{"formula": "PdMnS₄", "sg": "#74", "xc": "DFT-r2SCAN", "shortest Mn–S bond length [Å]": 2.34, "shortest Pd–S bond length [Å]": 2.39}
{"formula": "BiK₃S₃", "sg": "#198", "xc": "r2SCAN+rVV10", "shortest Bi–S bond length [Å]": 2.55, "shortest K–S bond length [Å]": 3.12}
{"formula": "In₃Au₂RhMg₃", "sg": "#189", "xc": "DFT-r2SCAN", "shortest Rh–In bond length [Å]": 2.70, "shortest Au–In bond length [Å]": 2.82, "shortest Mg–Au bond length [Å]": 2.93}
{"formula": "C22H20N2O8", "sg": "P-1", "xc": "r2SCAN+rVV10", "shortest H–O bond length [Å]": 1.03, "shortest H–N bond length [Å]": 1.04, "shortest C–H bond length [Å]": 1.08, "shortest C–O bond length [Å]": 1.23, "nearest-neighbour spacing d(C–C) [Å]": 1.39}
{"formula": "Zn₂Ag₄MgCa", "sg": "#166", "xc": "DFT-r2SCAN", "shortest Mg–Ag bond length [Å]": 2.63, "shortest Ag–Zn bond length [Å]": 2.72, "shortest Ca–Ag bond length [Å]": 3.04}
{"formula": "Bi₂AuBa₄As₂", "sg": "#12", "xc": "r2SCAN+rVV10", "shortest Au–As bond length [Å]": 2.50, "nearest-neighbour spacing d(Bi–Bi) [Å]": 3.02, "shortest Ba–Au bond length [Å]": 3.24}
{"formula": "In₂Se₃", "sg": "#9", "xc": "r2SCAN+rVV10", "shortest In–Se bond length [Å]": 2.52}
{"formula": "AuCdO₂", "sg": "#2", "xc": "DFT-r2SCAN", "shortest Au–O bond length [Å]": 2.00, "shortest Cd–O bond length [Å]": 2.21}
{"formula": "Sc₂CSe", "sg": "#194", "xc": "DFT-r2SCAN", "shortest Sc–C bond length [Å]": 2.36, "shortest Sc–Se bond length [Å]": 2.75}
{"formula": "TaWS4", "sg": "Cmm2", "xc": "r2SCAN+rVV10", "shortest W–S bond length [Å]": 2.41, "shortest Ta–S bond length [Å]": 2.44}
{"formula": "Pd₄La₃Si₂", "sg": "#12", "xc": "DFT-r2SCAN", "shortest Pd–Si bond length [Å]": 2.40, "shortest La–Pd bond length [Å]": 3.14}
{"formula": "Zr₄CuSe₈", "sg": "#216", "xc": "DFT-r2SCAN", "shortest Cu–Se bond length [Å]": 2.39, "shortest Zr–Se bond length [Å]": 2.68}
{"formula": "Ti₅Hf", "sg": "#189", "xc": "DFT-r2SCAN", "nearest-neighbour spacing d(Ti–Ti) [Å]": 2.89, "shortest Hf–Ti bond length [Å]": 2.96}
{"formula": "AlAu₂Mg", "sg": "#123", "xc": "DFT-r2SCAN", "shortest Au–Al bond length [Å]": 2.72, "shortest Mg–Au bond length [Å]": 2.88}
{"formula": "IrMnCaSi₂", "sg": "#119", "xc": "DFT-r2SCAN", "shortest Ir–Si bond length [Å]": 2.41, "shortest Mn–Si bond length [Å]": 2.41, "shortest Ca–Si bond length [Å]": 3.08}
{"formula": "Zr₄CO", "sg": "#30", "xc": "DFT-r2SCAN", "shortest Zr–C bond length [Å]": 2.29, "shortest Zr–O bond length [Å]": 2.29}